Calculated properties

1. Er5Tl3 (I4/mcm): r2SCAN meta-GGA states at the Fermi level 0.43 per eV per atom